First-principles data

Calculations on UInCuSe3 (space group Cmcm) with r2SCAN+rVV10 shifted to the HSE06 gap yield a long-wavelength refractive index of 2.98, an ion-clamped dielectric constant of 8.86, a refractive index n (λ = 589 nm) of 3.07, a Δn (long-wavelength limit) of 0.202, a Δn at 589 nm of 0.513 and a direct-transition absorption onset at α = 1 × 10⁴ cm⁻¹ of 1.72 eV. With DFT-r2SCAN, we obtain for In2AuLa6 (space group P-62m) a main component Vzz of the EFG tensor at In of 16.8 ×10²¹ V/m², a η of the EFG at In of 0.09, an absolute value of eQV_zz/h at the indium nucleus of 313 MHz and a highest zero-field quadrupole resonance frequency of the In nuclei of 52.1 MHz. Calculations on AuCa2As (space group Fm-3m) with DFT-r2SCAN yield a rate of change of the band gap with pressure of -22.1 meV/GPa, a calculated dE_g/d ln V of 1.23 eV, a calculated logarithmic volume derivative of the minimum direct bandgap of -0.89 eV and a modulus of hydrostatic compression of 55.6 GPa. With r2SCAN+rVV10, we obtain for C9H10N2OS (space group P2_1) a n(N 2p) per atom summed over filled states of 3.6, an occupied N 2p band center relative to the valence band maximum of -3.63 eV, a n(S 3p) per atom summed over filled states of 1.9 and an occupied S 3p band center relative to the valence band maximum of -7.40 eV.